First-principles data

| Crystal | Symmetry | Theory | V(300 K) from an ML potential including phonons [A^3/atom] |
|---|---|---|---|
| TaWB2 | Amm2 | a learned potential, at 300 K with vibrations, on a structure that the potential relaxed and DFT didn't | 10.79 |